First-principles data

DFT-r2SCAN run on Sr2MgIn3 (space group Cm, No. 8) finished: bulk modulus = 37 GPa
DFT-r2SCAN run on CsTlY2Se4 (space group P-6m2, No. 187) finished: lowest optical phonon at the zone centre (negative if imaginary) = 35.60 cm⁻¹, mean lattice thermal conductivity at 300 K = 1.596 W/(m K), lattice thermal conductivity across the c axis at 300 K = 2.005 W/(m K), lattice thermal conductivity along the c axis at 300 K = 0.779 W/(m K), mean lattice thermal conductivity at 300 K with a single isotope of each element = 1.606 W/(m K)
PBEsol+DMFT at 600 K with a fixed double counting, paramagnetic run on Ca3TiN3 (space group Cmcm, No. 63) finished: paramagnet's gap by DMFT = 0.0 eV, mass enhancement by DMFT = 1.41, electronic heat capacity coefficient γ by DMFT, per formula unit = 4.6 mJ/(mol K²), largest instantaneous local moment along one axis by DMFT = 1.49 μB, paramagnet's largest lasting local moment along one axis by DMFT = 0.27 μB
DFT-r2SCAN run on KY2CuS4 (space group Cmcm), at 300 K finished: median free path (heat carriers) = 35 nm, median speed (heat carriers) = 2.5 km/s, median lifetime (heat carriers) = 13 ps
HSEsol run on VSnS4 (space group Imma, No. 74), (110)-oriented surface, 4.9 Å thick (remark: doubtful) finished: surface electron affinity = 5.52 eV
DFT-r2SCAN run on Mg2Cu3Al (space group P63/mmc, No. 194) finished: plasma frequency = 5.43 eV, rms Fermi velocity = 8.05 ×10⁵ m/s, resistivity times mean free path = 14.3 ×10⁻¹⁶ Ω m², lowest plasma frequency = 5.02 eV, highest plasma frequency = 6.17 eV, resistivity times mean free path along best axis = 10.9 ×10⁻¹⁶ Ω m²
DFT-r2SCAN run on Na2ThAs2 (space group P-3m1, No. 164), (10-11)-oriented surface, 10.3 Å thick finished: calculated smallest direct gap = 0.278 eV
DFT-r2SCAN run on LiTlZn2O4 (space group I-42m, No. 121) finished: energy above hull = 27 meV/atom, cohesive energy = 3.68 eV/atom, density = 6.66 g/cm³, formation energy with spin-orbit coupling = -1.424 eV/atom
LDA (VWN) run on TaNi2 (space group I4/mmm, No. 139) finished: density of states within about 0.4 eV of the Fermi level = 0.498 states/eV per atom
DFT-r2SCAN run on Ga4Sb2O9 (space group Pbam, No. 55) finished: mean Bader charge (Ga) = 2.00 e, mean Bader charge (Sb) = 1.97 e, mean Bader charge (O) = -1.33 e
r2SCAN+rVV10 with HSE06 band edges run on zinc-blende InAs (space group F-43m), I on As's site (remark: further charges may be stable) finished: transition level above valence band (+2/+1) = 0.41 eV, transition level below conduction band (+2/+1) = 0.01 eV, transition level above valence band (+1/0) = 0.42 eV, transition level below conduction band (+1/0) = 0.00 eV
DFT-HSE06 run on α-gallium nitride, As_{N}–F_{N} center finished: metastable transition level above valence band (+2/+1) = 2.46 eV, metastable transition level below conduction band (+2/+1) = 0.74 eV, metastable transition level above valence band (+1/0) = 1.95 eV, metastable transition level below conduction band (+1/0) = 1.24 eV